Simulation summary

Calculations on tetragonal USb2 in P4/nmm, No. 129 with vdW-DF-cx+SOC yield a net magnetization of 0.00 μ_B/atom.
Calculations on hexagonal CrIr5(10-10) surface in P-62m, No. 189 (8.1 Å film) with r²SCAN yield a net magnetization of 0.29 μ_B/atom.
Calculations on monoclinic MnPd3Ag in P2_1/m, No. 11 with r²SCAN yield a net magnetization of 0.00 μ_B/atom.
Calculations on MgMnGe2O6 in P21/c with r2SCAN+U yield a net magnetization of 0.00 μ_B/atom.
With PBEsol+SOC, we obtain for trigonal Na3Cu3Zn2NiO6 in P31m, No. 157 a net magnetization of 0.13 μ_B/atom.
With r²SCAN, we obtain for cubic ordered Ga0.25Al0.75N in P-43m, No. 215 a net magnetization of 0.00 μ_B/atom.
Calculations on C15 LuNi2 (on the lattice of PuNi2) with PBEsol yield a net magnetization of 0.00 μ_B/atom.
Calculations on monoclinic NaHgF4 in C2/m, No. 12 with r²SCAN yield a net magnetization of 0.00 μ_B/atom.
With r²SCAN, we obtain for tetragonal Ti5TaFe4 in P4/mmm, No. 123 a net magnetization of 0.00 μ_B/atom.
Calculations on orthorhombic Ca2US4 in Pbam, No. 55 with r²SCAN yield a net magnetization of 0.29 μ_B/atom.
Calculations on tetragonal Fe4Pt3Ni(110) surface in P4/mmm, No. 123 (3.8 Å film) with r²SCAN yield a net magnetization of 1.90 μ_B/atom.
With LDA, we obtain for cubic MnPd2Pb in Fm-3m, No. 225 a net magnetization of 1.05 μ_B/atom.
With r²SCAN, we obtain for delafossite EuCuO2 a net magnetization of 1.50 μ_B/atom.
Calculations on calcium-ferrite-type CaGa2O4 in Pnma, No. 62 with HSE06 yield a net magnetization of 0.00 μ_B/atom.
With PBE0, we obtain for garnet-type Co3Al2Si3O12 (remark: in its own antiferromagnetic order) a net magnetization of 0.00 μ_B/atom.
With PBEsol, we obtain for tetragonal Co2Ni3Cu in P4/mmm, No. 123 a net magnetization of 0.85 μ_B/atom.
With r2SCAN+rVV10, we obtain for hexagonal Cs3Nb2Cl9 in P6_3/mmc, No. 194 a net magnetization of 0.00 μ_B/atom.
With PBEsol, we obtain for Tb2Al in I4/mcm (remark: 4f moments left out) a net magnetization of 0.00 μ_B/atom.
With r²SCAN, we obtain for tetragonal Ba2Pd3Sb4 in I4/mmm, No. 139 a net magnetization of 0.00 μ_B/atom.
With HSEsol, we obtain for A15 V3Sn in Pm-3n (remark: in its own antiferromagnetic order) a net magnetization of 0.00 μ_B/atom.
With r²SCAN, we obtain for rhombohedral ZnZrN2 in R-3m, No. 166 a net magnetization of 0.00 μ_B/atom.
With HSE06, we obtain for Ti7Ge16OsO48 in P2 (remark: the magnetic order is undecided) a net magnetization of 0.03 μ_B/atom.
With r²SCAN, we obtain for orthorhombic Sr3Mg2Al9 in Immm, No. 71 a net magnetization of 0.00 μ_B/atom.
Calculations on ThBe2C2 in I4/mcm with r²SCAN yield a net magnetization of 0.00 μ_B/atom.